Calculated properties

cuprous dichromate (Cu2Cr2O7) [C2/c]
functional: r2SCAN+U
E_hull: 72 meV/atom
volumetric mass density: 4.01 g/cc

Na2TeO3 [P21/c], holes
functional: r2SCAN with spin–orbit coupling
S (600 K, doping 1e+18 cm⁻³): 650 μV K⁻¹
S (600 K, doping 1e+19 cm⁻³): 452 μV K⁻¹
S (600 K, doping 1e+20 cm⁻³): 258 μV K⁻¹
S (600 K, doping 1e+21 cm⁻³): 91 μV K⁻¹

C2H9N4O4As [Cc]
functional: r2SCAN+D3(BJ)
cell volume per atom: 9 Å³/atom

KYb3F10 [Fm-3m]
functional: DFT-r2SCAN
spin splitting between the valence band edges: 0.96 eV
fully spin-polarised energy range at the bottom of the conduction band: 5.22 eV